CsYHf2O6 (space group P2/m) by r²SCAN0 => cell volume V (60 atoms) 1110 Å³
CuAlC4N4 (space group P-43m) by LAK => unit cell volume 200.3 Å³, number of formula units Z 1